First-principles data

Within SevenNet-l3i5 (machine-learned potential), RbPbGeO3F (P-6m2, #187) is found to have a unit cell volume (7 atoms) of 146.4 Å³ and a volume per atom of 20.91 Å³.
TiPtHg (P4/nmm, #129) was studied in DFT-HSE06, where its unit cell volume equals 106.8 Å³, its number of formula units Z equals 2 and its volume per atom equals 17.79 Å³.
Within DFT-PBEsol, NbAl6 (C2/m, #12) is found to have a unit cell volume (Z = 2) of 229.2 Å³.
Zr2GeSi3N8 (Pm, #6) was studied in PET-MAD-S 1.6 (machine-learned potential), where its unit cell volume equals 178.2 Å³ and its number of formula units Z equals 1.
Within r2SCAN+rVV10, Ga2SiTe (I-42d) is found to have a unit cell volume (Z = 4) of 408.3 Å³.
KScSSe (R3m, #160) was studied in DFT-PBEsol, where its unit cell volume (hexagonal axes, Z = 3) equals 285.5 Å³.
Within DFT-r2SCAN, Pb5MgSeTe5 (P3m1, #156) is found to have a unit cell volume (Z = 1) of 389.5 Å³ and a volume per atom of 32.46 Å³.
Within DFT-r2SCAN, Sc3MgAl (Cmcm, #63) is found to have a unit cell volume (Z = 4) of 436.0 Å³.